[r²SCAN+rVV10] orthorhombic CaH2(011) on top of tetragonal CuGaS2(101): work of separation per unit area = 1.24 J/m2, shortest nearest-neighbor distance across the interface = 1.60 angstrom, interface dipole = -1.37 eV